DFT results

* CdMg2Se2Te (Cc): TM energy of mixing from Mg2CdTe3 and Mg2CdSe3 in the Cc structure 13.43 meV/atom